Computed values

Crystal  Space group  Theory  Cell volume V (8 atoms) [Å³]
Rb2YScS4  P2/m  r²SCAN+D3(BJ)-ATM  204.3